Simulation summary

When LaCuSnSe2S in Cmcm is calculated with r²SCAN, the electrons per atom (filled shells, La 5d) is 1.9, the electrons per atom (filled shells, La 4f) is 0.2, the band centre from the valence band top (filled shells, La 4f) is -1.56 eV, the electrons per atom (filled shells, Cu 3d) is 9.7, the band centre from the valence band top (filled shells, Cu 3d) is -1.91 eV and the electrons per atom (filled shells, Sn 5s) is 1.9.
When SrGa2P2 in P6_3/mmc is calculated with r²SCAN, the rms displacement at 298 K (Sr, c) is 0.097 Å, the rms displacement at 298 K (Sr, perpendicular to c) is 0.085 Å, the rms displacement at 298 K (Ga, c) is 0.084 Å, the rms displacement at 298 K (Ga, perpendicular to c) is 0.090 Å, the rms displacement at 298 K (P, c) is 0.086 Å and the rms displacement at 298 K (P, perpendicular to c) is 0.080 Å.
We ran HSE on Cs2TlGeTe4 in C2 and found that its calculated band gap is 0.8 eV.
We ran r²SCAN on Sc4Sb2AsS in P2/m and found that its states at the Fermi level per eV per atom of its element (Sc 3d) is 0.48, its states at the Fermi level per eV per atom of its element (Sb 5s) is 0.002, its states at the Fermi level per eV per atom of its element (Sb 5p) is 0.097, its states at the Fermi level per eV per atom of its element (As 4s) is 0.003, its states at the Fermi level per eV per atom of its element (As 4p) is 0.056 and its states at the Fermi level per eV per atom of its element (S 3p) is 0.039.
We ran r²SCAN+rVV10 on fcc Co(110)/cubic Rb2TeCl6(100), fit 3 and found that its shortest distance across is 2.29 Å and its interface dipole is 0.762 eV.
When C10H8Cu3I3N2S in P-1 is calculated with r²SCAN+rVV10, the calculated band gap is 1.2 eV.
We ran HSE03 on potassium lithium tungstate in I-4 and found that its calculated smallest direct gap is 6.158 eV.
When ThCr2Si2-type SrPd2Sb2 in I4/mmm is calculated with r²SCAN+rVV10, the density is 7.71 g/cm³, the energy above competing phases is 15 meV/atom, the cohesive energy is 4.10 eV/atom and the states at Fermi level is 0.35 per eV per atom.
When La2AuAlTe5 in Cmc2_1 is calculated with r²SCAN+rVV10, the electron mass (along a) is 0.33 m_e, the electron mass (along b) is 0.50 m_e and the electron mass (along c) is 0.55 m_e.
We ran r²SCAN+U on ZnMnFe4O8 in F-43m (at 300 K) and found that its frequency below which heat is carried (50%) is 59 cm-1 and its frequency below which heat is carried (90%) is 140 cm-1.
When hexagonal Fe3Ge is calculated with r²SCAN, the bulk modulus is 141 GPa.
When Y5Ga2Bi2 in Cmce is calculated with r²SCAN+rVV10, the magnetisation is 0.046 T and the spin polarisation at Fermi level is 79 %.
We ran r²SCAN on Mg2Ag in Fd-3m and found that its shear modulus is 31.7 GPa, its Young's modulus is 80.5 GPa, its Poisson ratio is 0.27, its density is 4.37 g/cm³, its hydrostatic bulk modulus is 58.4 GPa and its universal anisotropy index is 0.08.
We ran r²SCAN on Sr2Pd3In6 in P-62m and found that its mean Bader charge (Sr) is 1.42 e, its mean Bader charge (Pd) is -1.01 e and its mean Bader charge (In) is 0.03 e.
When the (101) facet of Ba2InMoO6 in I4/mmm (terminated by half a plane of In over BaO3) is calculated with r²SCAN+U, the outer atoms move out from slab middle (In) is 0.13 Å.
We ran GGA-PBEsol on SrRhO6At in P312 and found that its shear modulus (Hill average) is 43.00 GPa, its Young's modulus (Hill average) is 111.9 GPa, its elastic constant C11 is 199.7 GPa, its elastic constant C12 is 97.99 GPa and its elastic constant C13 is 58.06 GPa.